Computed values

* AsBaCaMgSb (Cmc21), (010) facet, terminated by Ba over Sb, from the bulk band edges: HSE valence band maximum below the vacuum level 3.16 eV
* VRu2Zn (P4/mmm), at 16 GPa: r2SCAN+SOC mean density of states in a window of roughly ±0.2 eV centred on E_F 0.589 states/eV per atom, mean Fermi velocity ⟨v_F⟩ 3.848 10⁵ m/s
* HfO2 (C2/m): SevenNet-l3i5 (machine-learned potential) E_form -3.48 eV per atom; vs experimental value: HfO2 (phase not stated): formation enthalpy = -1110 kJ/mol
* KIn(SeO3)2 (Pnma): r²SCAN calculated bandgap energy 3.87 eV
* Ac3O10Os2 (C2/m): r²SCAN mean Bader basin volume V_Bader of Ac 20.6 Å³, mean Bader basin volume V_Bader of Os 10.0 Å³, mean Bader basin volume V_Bader of O 12.9 Å³
* B2CY (Pbam), (001) facet: r²SCAN work function φ 3.21 eV
* C5H8Te3 (C2/c), under 2 GPa: HSE06+D3 average volume per atom 13.1 A^3/atom
* AlNi9Ti2 (P4/mmm): r²SCAN N(E_F) 0.43 per eV per atom
* AsIn (P42/mnm), (001) facet, 8.6-Å-thick slab: HSE surface electron affinity (EA) 4.13 eV; vs experimental value: AsIn (phase not stated): surface electron affinity = 4.9 eV (vacuum-cleaved surface)
* As2MgNa2 (P4/mbm): r2SCAN+rVV10 average volume per atom 22.1 A^3/atom
* BaGa2Se2Te2 (Cccm): HISS shear sound speed (polycrystalline) 1.760 km s⁻¹, elastic Debye temperature θ_D 182.1 K
* CaGaPt (Pnma), (001) facet, terminated by Ca over Pt: r²SCAN work function φ 2.71 eV